We ran r2SCAN on NaCaAlF6·H2O in C2/c and found that its n-type DOS effective mass is 0.56 mₑ, its effective conduction band density of states (300 K) is 1e+19 cm^-3, its energy difference between the first and second conduction bands is 1.58 eV, its hole effective mass is 12 mₑ, its density of states effective mass of holes is 11 mₑ and its effective density of states at the valence band edge at room temperature is 8.6e+20 cm^-3.
When Pb2Se5 in P1, #1 is calculated with r2SCAN+rVV10, the n-type DOS effective mass is 1.2 mₑ, the effective conduction band density of states (300 K) is 3.1e+19 cm^-3, the energy difference between the first and second conduction bands is 0.46 eV, the hole effective mass is 0.53 mₑ, the density of states effective mass of holes is 0.65 mₑ and the effective density of states at the valence band edge at room temperature is 1.3e+19 cm^-3.